First-principles data

HSE06 hybrid DFT predicts that iron chromium fluoride (FeCrF6) (R-3) has a computed band gap of 3.9 eV.